Simulation summary

Al5Au3Y2 (space group Cmc21, orthorhombic) | r²SCAN | shear modulus G: 58 GPa | modulus of elasticity: 147 GPa